DFT results

SrPd (Pnma) / r2SCAN / mean Sr Bader volume: 21.0 Å^3 / mean Pd Bader volume: 33.4 Å^3